Computed values

ZrSmSb (No. 139); r2SCAN (remark: 4f moments left out); net moment: 0.1 μB/atom
Zn4Ag2NiYb2 (No. 8); r2SCAN; net moment: 0.0 μB/atom
ZnRuLu2 (No. 123); r2SCAN; net moment: 0.0 μB/atom
CuV3Ti2 (No. 166); PBEsol; net moment: 0.0 μB/atom
P2S18 (P-1); r²SCAN+D4; net moment: 0.0 μB/atom
MgV2O9S (No. 129); r2SCAN; net moment: 0.0 μB/atom
Zr6Cs12AsF33 (No. 1); r2SCAN; net moment: 0.0 μB/atom
LiOCN (No. 160); PBE; net moment: 0.0 μB/atom
BiBr (No. 12); r²SCAN+rVV10; net moment: 0.0 μB/atom
NbSbO4 (Pna21); r²SCAN+rVV10; net moment: 0.0 μB/atom
LiHf2Ir5B2 (P4/mbm); PBE; net moment: 0.0 μB/atom
α-BiLi; r²SCAN+D4; net moment: 0.0 μB/atom